DFT results

We ran PBEsol+DMFT on Co2AlNi2 intermetallic (space group C2/m, #12) and found that its electronic heat capacity coefficient γ is 57.10 mJ/(mol K²).

When hcp Co (space group P6_3/mmc, #194) is calculated with PBEsol+DMFT, the electronic heat capacity coefficient γ is 12.51 mJ/(mol K²). When it is measured, the Sommerfeld coefficient is 4.73 mJ/(mol K²) (low-temperature specific heat).

We ran DFT-r2SCAN on Pd14PtBi intermetallic (space group Amm2, #38) and found that its energy above hull is 40 meV/atom, its cohesive energy is 4.13 eV/atom, its states at Fermi level is 1.34 per eV per atom, its unenhanced Sommerfeld coefficient is 50.6 mJ/(mol K²), its density is 12.66 g/cm³ and its formation energy with spin-orbit coupling is -0.027 eV/atom.

We ran DFT-r2SCAN on Ti6SnN (titanium tin nitride) (space group R-3m, #166) and found that its energy above hull is 66 meV/atom, its cohesive energy is 5.17 eV/atom, its states at Fermi level is 0.46 per eV per atom, its unenhanced Sommerfeld coefficient is 8.56 mJ/(mol K²), its density is 5.42 g/cm³ and its formation energy with spin-orbit coupling is -0.653 eV/atom.

We ran DFT-r2SCAN on Cu2IrO5 (copper iridium oxide) (space group C2/c, #15) and found that its isochoric heat capacity (50 K) is 20.0 J/(mol K), its isochoric heat capacity (100 K) is 60.0 J/(mol K), its isochoric heat capacity (200 K) is 120.8 J/(mol K), its isochoric heat capacity (298 K) is 153.6 J/(mol K), its isochoric heat capacity (600 K) is 185.6 J/(mol K) and its isochoric heat capacity (1000 K) is 194.4 J/(mol K).

When YF3 (yttrium fluoride) (space group P6_3/m, #176) is calculated with DFT-r2SCAN, the isochoric heat capacity (50 K) is 9.2 J/(mol K), the isochoric heat capacity (100 K) is 34.8 J/(mol K), the isochoric heat capacity (200 K) is 70.8 J/(mol K), the isochoric heat capacity (298 K) is 84.8 J/(mol K), the isochoric heat capacity (600 K) is 95.6 J/(mol K) and the isochoric heat capacity (1000 K) is 98.4 J/(mol K). When YF3 (orthorhombic, Pnma) is measured, the heat capacity is 22.759 cal/(mol K) (298 K).

We ran DFT-r2SCAN on Sc5Mg4Zr intermetallic (space group P4/mmm, #123) and found that its energy above hull is 17 meV/atom, its cohesive energy is 3.29 eV/atom, its states at Fermi level is 0.96 per eV per atom, its unenhanced Sommerfeld coefficient is 22.6 mJ/(mol K²) and its density is 2.93 g/cm³.

When RuAg2Cu3 intermetallic (space group P3m1, #156) ((0001) biaxial strain, ε = +1.2%) is calculated with PBEsol+DMFT, the electronic heat capacity coefficient γ is 14.310 mJ/(mol K²).